r²SCAN predicts that a monoclinic Na2Pd(NO3)4(001) slab [#14] (top layer a half-occupied layer of O, then O, N, O, a half-occupied layer of O and Na, from the bulk band edges) has a valence band maximum below the vacuum level of 7.41 eV.
r²SCAN gives the (010) surface of SrCuO2 [Cmcm] (ending in O over Sr, from the bulk band edges) a valence band maximum below the vacuum level of 2.96 eV.
HSEsol predicts that a sheet of HfS2 [R-3m] (2 layers) has a valence band maximum below the vacuum level of 6.98 eV.
r²SCAN predicts that a post-perovskite CaPtO3(130) slab (top layer CaO, then 2 O, from the bulk band edges) has a valence band maximum below the vacuum level of 4.33 eV.
HSE predicts that a rhombohedral Ti2Ru3As2(10-11) slab [#160] (top layer a half-occupied layer of As, then Ti, from the bulk band edges) has a valence band maximum below the vacuum level of 3.75 eV.
HSE predicts that an orthorhombic Cs3HgCl5(010) slab [#62] (top layer Cs, then Cl, from the bulk band edges) has a valence band maximum below the vacuum level of 5.79 eV.
HSE gives an orthorhombic K2NaMnO4(111) slab [#70] (top layer O, then K and MnO, from the bulk band edges) a valence band maximum below the vacuum level of 5.84 eV.
HSE gives the (001) surface of CuSb6O8(SO4)2 [P-1] (ending in O over O and S, from the bulk band edges) a valence band maximum below the vacuum level of 7.68 eV.
HSE gives a tetragonal CuB2O4(110) slab [#122] (top layer O, then CuBO, from the bulk band edges) a valence band maximum below the vacuum level of 8.77 eV.
r²SCAN gives the (0001) surface of Ba4Ta2O9 [P63/m] (ending in half a plane of Ba over 3 O, from the bulk band edges) a valence band maximum below the vacuum level of 3.57 eV.
r²SCAN gives a rhombohedral KZn2(BO3)Cl2(0001) slab [#155] a valence band maximum below the vacuum level of 6.86 eV.
r2SCAN+rVV10 predicts that an orthorhombic YAlSeS2(121) slab [#62] has a valence band maximum below the vacuum level of 6.02 eV.
r²SCAN predicts that a monoclinic RbCrO3Cl(100) slab [#14] (top layer O, then Rb, from the bulk band edges) has a valence band maximum below the vacuum level of 7.71 eV.
r²SCAN gives an orthorhombic Cu4PdO5(151) slab [#66] a valence band maximum below the vacuum level of 5.44 eV.
GGA-PBEsol predicts that a neutral selenium-on-tellurium antisite in a sheet of CuBiSeTe (32-atom cell) has a valence band maximum below the vacuum level of 4.96 eV.
HSE predicts that a triclinic Ba2P2TeO9(001) slab [#2] (top layer Te, then O, from the bulk band edges) has a valence band maximum below the vacuum level of 6.92 eV.
TM gives a 2D sheet of ordered WSe0.5Te1.5 (remark: doubtful) a valence band maximum below the vacuum level of 4.98 eV.
HSE gives an orthorhombic Sr2LaCu2GaO7(310) slab [#46] (top layer Cu, then Ga, from the bulk band edges) a valence band maximum below the vacuum level of 5.18 eV.
HSE predicts that a cubic ordered ZnSe0.875S0.125(100) slab [#216] (top layer a half-occupied layer of Zn, then Se3S, from the bulk band edges) has a valence band maximum below the vacuum level of 5.96 eV.
r2SCAN+rVV10 gives an orthorhombic SrAu2SnS4(011) slab [#23] (top layer a half-occupied layer of Sr, then S, from the bulk band edges) a valence band maximum below the vacuum level of 4.52 eV.
HSE predicts that a C54 RuAl2(010) slab (top layer Al, then Ru, from the bulk band edges) has a valence band maximum below the vacuum level of 4.46 eV.
r²SCAN gives the (11-20) surface of SrYSi4N7 [P63mc] (ending in N (out of SiN2) over SiN (out of SiN2) and SrYSi2N3, from the bulk band edges) a valence band maximum below the vacuum level of 6.12 eV.
HSE predicts that a (10-10) film of AlSiO3 (about 8 Å thick (on the ordered crystal's own axes), with S for the outermost O) has a valence band maximum below the vacuum level of 6.39 eV.
HSE predicts that a triclinic C2H5KN3O3PS2(010) slab [#2] (top layer H, then HO, from the bulk band edges) has a valence band maximum below the vacuum level of 6.21 eV.
DFT-LDA predicts that a 2D sheet of orthorhombic ordered GaTe0.5Se0.5 [#62] (2 layers) has a valence band maximum below the vacuum level of 5.21 eV.
HSE gives the (001) surface of ScNbCo2Bi2 [Pmn21] (ending in half a plane of Co over Co and NbBi, from the bulk band edges) a valence band maximum below the vacuum level of 3.92 eV.
r²SCAN predicts that a β-BaCu2S2(001) slab (top layer a half-occupied layer of Ba, then S, from the bulk band edges) (remark: The ionisation energy lies outside the usual range, so it may be wrong) has a valence band maximum below the vacuum level of 1.11 eV.
r²SCAN predicts that the (10-1) surface of Sr3Ga3N5 [P-1] has a valence band maximum below the vacuum level of 2.86 eV.
HSE gives the (001) surface of Gd2Si2O7 [P-1] (ending in O over 2 O, from the bulk band edges) a valence band maximum below the vacuum level of 8.37 eV.
HSE predicts that the (100) surface of Cu2ZnSnSe2S2 [Fmm2] (ending in Cu2S2 over ZnSnSe2, from the bulk band edges) has a valence band maximum below the vacuum level of 6.03 eV.
HSE predicts that a rhombohedral ordered InP0.75Sb0.25(11-20) slab [#160] (6.4 Å film) has a valence band maximum below the vacuum level of 5.41 eV.
DFT-LDA gives a monoclinic LaO2(010) slab [#12] (6.1 Å film) a valence band maximum below the vacuum level of 3.54 eV.